Simulation summary

When monoclinic ScGaO₃ in C2/m, monoclinic is calculated with PBE0, the E_f is -2.9 eV per atom.
We ran DFT-r2SCAN on the orthorhombic YOF (201) surface in Pnma, orthorhombic (OF termination above O, from the bulk band edges) and found that its surface ionization potential (IP) is 6.9 eV.
When tetragonal CaPd₂AsP in I4/mmm, tetragonal is calculated with DFT-r2SCAN, the Ca 3d contribution to N(E_F) in states per eV per Ca atom is 0.17, the Pd 4d contribution to N(E_F) in states per eV per Pd atom is 0.35, the As 4s contribution to N(E_F) in states per eV per As atom is 0.056, the As 4p contribution to N(E_F) in states per eV per As atom is 0.40 and the P 3p contribution to N(E_F) in states per eV per P atom is 0.46.
When rhombohedral Ba₃TeO₆ in R3̄, rhombohedral (at 300 K) is calculated with DFT-r2SCAN, the lattice thermal conductivity κ_L is 2.8 W/mK, the phonon thermal conductivity of the isotopically pure crystal is 2.8 W/mK, the κ_ph with boundary scattering for 100 nm grains is 1.9 W/mK, the lattice thermal diffusivity α_L is 1.5 mm²/s, the volumetric heat capacity at constant volume is 1.83 MJ/(m³ K) and the anharmonic linewidth/frequency (heat-capacity-weighted, %) is 2.2.